First-principles data

[r2SCAN+rVV10] film of TaSb2(001) on Ba2ZnN2(110): shortest interatomic distance across the interface = 1.82 Å, interface dipole potential step ΔV = 1.72 eV
[r2SCAN+rVV10] film of Ag2BaGeS4(001) on SiO2(001) (I-42d): shortest interatomic distance across the interface = 2.16 Å, interface dipole potential step ΔV = -2.42 eV
[r2SCAN+rVV10] Fd-3m HfW2(110) on Ia-3 Y2O3(110): shortest interatomic distance across the interface = 1.94 Å, interface dipole potential step ΔV = 1.89 eV
[r2SCAN+rVV10] film of HoTl(100) on IrAs3(100): shortest interatomic distance across the interface = 2.72 Å, interface dipole potential step ΔV = -1.69 eV